Calculated properties

When Sb2O2ICl [P-1] is calculated with r²SCAN, the cell volume V (12 atoms) is 325.2 Å³.
When In3BN3P [P3m1, No. 156] is calculated with optB88-vdW, the unit cell volume (Z = 1) is 122.9 Å³ and the volume per atom is 15.37 Å³.
When Ta4InGeN2 [P-6m2, No. 187] is calculated with optB86b-vdW, the volume of the unit cell (Z = 1) is 117.4 Å³.
When MgCd2STe2 [P3m1] is calculated with HSE, the unit cell volume (6 atoms) is 186.1 Å³ and the volume per atom is 31.02 Å³.
When C10H6F6N2O2 [P-1, No. 2] is calculated with rVV10, the unit cell volume (Z = 1) is 256.8 Å³.
When CaNi5Cu7 [Imm2] is calculated with r²SCAN, the unit cell volume is 321.9 Å³ and the number of formula units Z is 2.
We ran rigid-ion Morse (force field) on GeSi2O6 [C2] and found that its unit-cell volume is 247.3 Å³, its number of formula units Z is 2 and its volume per atom is 13.74 Å³.
When antifluorite lithium oxide is calculated with DFT-LDA, the volume of the conventional unit cell (Z = 4) is 92.62 Å³ and the volume per atom is 7.719 Å³.
When Bi2Sc2Hf2N3 [P-3m1, No. 164] is calculated with r²SCAN, the unit cell volume is 153.8 Å³ and the number of atoms in the cell is 9.
When Ac2AgSn [Fm-3m, No. 225] is calculated with r²SCAN, the volume of the unit cell is 525.8 Å³ and the number of atoms in the cell is 16.
When full-Heusler Ni2HfSn [Fm-3m, No. 225] is calculated with PBE+D3, the unit cell volume (Z = 4) is 240.5 Å³ and the volume per atom is 15.03 Å³.
We ran r²SCAN+rVV10 on NiMo6Te6 [C2/m, No. 12] and found that its unit cell volume is 635.4 Å³, its number of atoms in the cell is 26 and its volume per atom is 24.44 Å³.
We ran r²SCAN+rVV10 on La3CuSi2 [Pnma, No. 62] and found that its unit cell volume is 623.8 Å³, its number of atoms in the cell is 24 and its volume per atom is 25.99 Å³.
We ran r²SCAN+rVV10 on TlCuTeS3 [P2_13, No. 198] and found that its conventional cell volume (24 atoms) is 682.3 Å³.
When Ta5W [P-3m1, No. 164] is calculated with GGA-PBEsol, the volume of the conventional unit cell is 103.6 Å³, the number of atoms in the cell is 6 and the volume per atom is 17.26 Å³.
We ran r²SCAN on ScTaW2C4 [P6_3mc, No. 186] and found that its volume of the unit cell is 174.7 Å³ and its number of atoms in the cell is 16.
We ran vdW-DF-cx on SbAs2Se2 [R-3m, No. 166] and found that its unit cell volume (hexagonal axes) is 352.2 Å³, its number of formula units Z is 3 and its volume per atom is 23.48 Å³.
When Zr2Pt2PbSn [R3m, No. 160] is calculated with GGA-PBEsol, the cell volume (hexagonal axes, 18 atoms) is 389.4 Å³.
When Nb4Ni [Fmmm, No. 69] is calculated with SevenNet-l3i5 (machine-learned potential) (remark: doubtful: it relaxed to a cell whose proportions differ from the given one's by over 8%), the conventional cell volume is 338.1 Å³ and the number of formula units Z is 4.
When rhombohedral potassium iodate is calculated with r²SCAN+D4, the unit-cell volume (hexagonal axes, Z = 3) is 262.8 Å³ and the volume per atom is 17.52 Å³.
We ran GGA-PBEsol on W5Sn [Cmmm, No. 65] and found that its unit cell volume is 195.7 Å³ and its number of atoms in the cell is 12.
When Cd5Se4Te [I-4m2] is calculated with MACE-MPA-0 (machine-learned potential), the unit-cell volume is 630.0 Å³ and the number of formula units Z is 2.
We ran AM05 on hexagonal zirconium ruthenium phosphide and found that its unit cell volume (Z = 3) is 133.6 Å³.
When CaSrGe [F-43m, No. 216] is calculated with GGA-PBEsol, the volume of the conventional unit cell is 396.9 Å³ and the number of atoms in the cell is 12.
When Li2CdSiTe4 [P1] is calculated with GGA-PBEsol, the unit cell volume (16 atoms) is 469.3 Å³.
We ran HISS on TiCoNi2Ge2 [P4mm] and found that its cell volume V is 82.03 Å³, its number of formula units Z is 1 and its volume per atom is 13.67 Å³.
We ran N12 on half-Heusler HfIrBi and found that its unit-cell volume (12 atoms) is 258.6 Å³ and its volume per atom is 21.55 Å³.
When NiFeSe2 [P-4m2, No. 115] is calculated with r²SCAN+rVV10, the conventional cell volume (Z = 1) is 76.88 Å³ and the volume per atom is 19.22 Å³.
We ran r²SCAN on AuHf4N2S [P-6m2, No. 187] and found that its unit cell volume is 120.5 Å³ and its number of atoms in the cell is 8.
We ran r²SCAN on Cs2LiLaBi2 [Ibam, No. 72] and found that its unit cell volume (24 atoms) is 1075 Å³ and its volume per atom is 44.80 Å³.
We ran GGA-PBEsol on Li4NbO4 [I4/m, No. 87] and found that its cell volume V (18 atoms) is 189.8 Å³ and its volume per atom is 10.54 Å³.
When BiN2F5 [Immm, No. 71] is calculated with PBEsol+D3 (remark: doubtful: it relaxed to a cell whose proportions differ from the given one's by over 8%), the unit cell volume is 247.5 Å³ and the number of formula units Z is 2.